DFT results

We ran PBEsol on Ni6PdCo (P4/mmm, No. 123) and found that its magnetic moment is 5.76 μB per formula unit.
We ran r²SCAN+rVV10 on Rb2PbPuBr8 (P2/m, No. 10) and found that its magnetic moment is 4.00 μB per formula unit.
When Ti3FeO6 (Cmc21) is calculated with PBEsol (remark: another spin order may be lower), the magnetic moment is 2.0 μB per formula unit.
We ran r²SCAN on K4MnO4I (P3m1, No. 156) and found that its magnetic moment is 0.00 μB per formula unit.
When Cs3Sc2Br9 (R-3m, No. 166) is calculated with r²SCAN+rVV10, the magnetic moment is 0.00 μB per formula unit.
We ran HSE06 on La3Lu2Al3O12 (Ia-3d, No. 230) and found that its magnetic moment is 0.00 μB per formula unit.
When Sc2GeI2 (R-3m, No. 166) is calculated with r²SCAN+rVV10, the magnetic moment is 0.00 μB per formula unit.
We ran r²SCAN+rVV10 on Fe8Ga (I4/mmm, No. 139) and found that its magnetic moment is 20.74 μB per formula unit.